DFT results

r2SCAN run on monoclinic BaSc2Si3O10 [P21/m], at 600 K finished: κ_lat (a axis) = 2.5 W/(m K), lattice thermal conductivity along [010] = 2.3 W/(m K), LTC along the c-axis = 2.7 W/(m K)
r2SCAN run on LaCrO4(OH) [P21/c], at 300 K finished: lattice thermal conductivity = 1.6 W/(m K), isotope-pure lattice thermal conductivity (LTC) = 1.6 W/(m K), lattice thermal conductivity at a grain size of 100 nm = 1.5 W/(m K), thermal diffusivity due to phonons = 0.72 mm²/s, isochoric heat capacity Cv = 2.22 MJ/(m³ K)
r2SCAN run on chalcopyrite copper aluminum disulfide, at 600 K finished: κ_lat (a axis) = 3.0 W/(m K), lattice thermal conductivity along [010] = 3.0 W/(m K), LTC along the c-axis = 3.0 W/(m K)
r2SCAN+rVV10 run on tetragonal BaLa2S4 [I-42d], at 300 K finished: κ_lat (a axis) = 1.9 W/(m K), lattice thermal conductivity along [010] = 1.9 W/(m K), LTC along the c-axis = 2.0 W/(m K)
r2SCAN run on orthorhombic CuZnPdO4 [Imma], at 300 K finished: κ_lat (a axis) = 24 W/(m K), lattice thermal conductivity along [010] = 32 W/(m K), LTC along the c-axis = 20 W/(m K)
r2SCAN run on tetragonal BaScSe2F [P4/mmm], at 600 K finished: κ_lat (a axis) = 1.8 W/(m K), lattice thermal conductivity along [010] = 1.8 W/(m K), LTC along the c-axis = 3.3 W/(m K)
r2SCAN run on monoclinic YWN3 [P21/m], at 300 K finished: κ_lat (a axis) = 6.0 W/(m K), lattice thermal conductivity along [010] = 14 W/(m K), LTC along the c-axis = 7.5 W/(m K)
r2SCAN run on Sr2InNbO6 [P21/c], at 300 K finished: κ_lat (a axis) = 3.6 W/(m K), lattice thermal conductivity along [010] = 3.5 W/(m K), LTC along the c-axis = 3.6 W/(m K)
r2SCAN run on orthorhombic LaAuO3 [Pbcm], at 600 K finished: κ_lat (a axis) = 3.1 W/(m K), lattice thermal conductivity along [010] = 3.4 W/(m K), LTC along the c-axis = 5.7 W/(m K)
r2SCAN run on CaSc2S4 [Pnma], at 300 K finished: κ_lat (a axis) = 2.0 W/(m K), lattice thermal conductivity along [010] = 5.5 W/(m K), LTC along the c-axis = 2.8 W/(m K)
r2SCAN run on monoclinic lead dioxide [C2/m], at 300 K finished: lattice thermal conductivity = 8.8 W/(m K), isotope-pure lattice thermal conductivity (LTC) = 8.8 W/(m K), lattice thermal conductivity at a grain size of 100 nm = 5.6 W/(m K), thermal diffusivity due to phonons = 3.8 mm²/s, isochoric heat capacity Cv = 2.30 MJ/(m³ K), anharmonic phonon linewidth as a percentage of phonon frequency (weighted by heat capacity) = 1.7
r2SCAN run on tetragonal SrMnSn [P4/nmm], at 600 K finished: κ_lat (a axis) = 2.2 W/(m K), lattice thermal conductivity along [010] = 2.2 W/(m K), LTC along the c-axis = 1.2 W/(m K)
r2SCAN+U run on MnB2O4 [C2/c], at 300 K finished: lattice thermal conductivity = 10 W/(m K), isotope-pure lattice thermal conductivity (LTC) = 11 W/(m K), lattice thermal conductivity at a grain size of 100 nm = 7.6 W/(m K), thermal diffusivity due to phonons = 3.8 mm²/s, isochoric heat capacity Cv = 2.73 MJ/(m³ K), anharmonic phonon linewidth as a percentage of phonon frequency (weighted by heat capacity) = 1.3
r2SCAN run on Gadox (GOS), at 600 K finished: lattice thermal conductivity = 6.6 W/(m K), isotope-pure lattice thermal conductivity (LTC) = 6.6 W/(m K), lattice thermal conductivity at a grain size of 100 nm = 4.5 W/(m K), thermal diffusivity due to phonons = 2.8 mm²/s, isochoric heat capacity Cv = 2.32 MJ/(m³ K), anharmonic phonon linewidth as a percentage of phonon frequency (weighted by heat capacity) = 2.7
r2SCAN run on hexagonal silver aluminate [P63/mmc], at 300 K finished: κ_lat (a axis) = 46 W/(m K), lattice thermal conductivity along [010] = 46 W/(m K), LTC along the c-axis = 38 W/(m K)
r2SCAN run on tetragonal tungsten disilicide, at 600 K (remark: metallic, and in good metals electrons carry most of the heat; by r2SCAN, their part is 71 W/(m K) at 300 K; the lattice part leaves out scattering by electrons, so may be too high) finished: lattice thermal conductivity = 14 W/(m K), isotope-pure lattice thermal conductivity (LTC) = 14 W/(m K), lattice thermal conductivity at a grain size of 100 nm = 10 W/(m K), thermal diffusivity due to phonons = 4.8 mm²/s, isochoric heat capacity Cv = 2.96 MJ/(m³ K), anharmonic phonon linewidth as a percentage of phonon frequency (weighted by heat capacity) = 1.0
r2SCAN run on trigonal SrSnIrO6 [P-31c], at 300 K finished: κ_lat (a axis) = 6.5 W/(m K), lattice thermal conductivity along [010] = 6.5 W/(m K), LTC along the c-axis = 3.4 W/(m K)
r2SCAN+rVV10 run on orthorhombic CsDyCdSe3 [Cmcm], at 300 K finished: κ_lat (a axis) = 2.0 W/(m K), lattice thermal conductivity along [010] = 0.61 W/(m K), LTC along the c-axis = 1.4 W/(m K)
r2SCAN run on monoclinic B8O [Cm], at 600 K finished: lattice thermal conductivity = 38 W/(m K), isotope-pure lattice thermal conductivity (LTC) = 40 W/(m K), lattice thermal conductivity at a grain size of 100 nm = 19 W/(m K), thermal diffusivity due to phonons = 8.9 mm²/s, isochoric heat capacity Cv = 4.30 MJ/(m³ K), anharmonic phonon linewidth as a percentage of phonon frequency (weighted by heat capacity) = 0.45
r2SCAN run on monoclinic Ga2Al2GeO8 [C2/m], at 300 K finished: κ_lat (a axis) = 9.9 W/(m K), lattice thermal conductivity along [010] = 25 W/(m K), LTC along the c-axis = 14 W/(m K)
r2SCAN+U run on CoCrF6 [P-1], at 300 K finished: κ_lat (a axis) = 8.1 W/(m K), lattice thermal conductivity along [010] = 8.6 W/(m K), LTC along the c-axis = 12 W/(m K)
r2SCAN run on rhombohedral ordered LiTa0.125Nb0.875O3 [R3], at 300 K finished: κ_lat (a axis) = 3.5 W/(m K), lattice thermal conductivity along [010] = 3.5 W/(m K), LTC along the c-axis = 4.2 W/(m K)
r2SCAN run on monoclinic Dy4B6O15 [C2/c], at 300 K finished: lattice thermal conductivity = 4.1 W/(m K), isotope-pure lattice thermal conductivity (LTC) = 4.1 W/(m K), lattice thermal conductivity at a grain size of 100 nm = 3.1 W/(m K), thermal diffusivity due to phonons = 1.6 mm²/s, isochoric heat capacity Cv = 2.57 MJ/(m³ K), anharmonic phonon linewidth as a percentage of phonon frequency (weighted by heat capacity) = 1.6
r2SCAN run on SrPdWO6 [P312], at 300 K finished: lattice thermal conductivity = 4.6 W/(m K), isotope-pure lattice thermal conductivity (LTC) = 4.6 W/(m K), lattice thermal conductivity at a grain size of 100 nm = 3.4 W/(m K), thermal diffusivity due to phonons = 2.0 mm²/s, isochoric heat capacity Cv = 2.24 MJ/(m³ K), anharmonic phonon linewidth as a percentage of phonon frequency (weighted by heat capacity) = 1.5